DFT (r2SCAN) predicts that CsNi(CN)2Cl (I4/mmm) has a B/G ratio of 2.24, a longitudinal wave speed c_L of 4.13 km/s, a transverse sound velocity of 2.18 km/s, a mean sound speed of 2.44 km/s, a Θ_D of 268 K and a κ_ph,min of 0.64 W/m-K.

DFT (r2SCAN) predicts that LuNiP (P63/mmc) (remark: metallic, and in good metals electrons carry most of the heat) has a B/G ratio of 1.95, a longitudinal wave speed c_L of 5.05 km/s, a transverse sound velocity of 2.78 km/s, a mean sound speed of 3.10 km/s, a Θ_D of 368 K and a κ_ph,min of 0.94 W/m-K.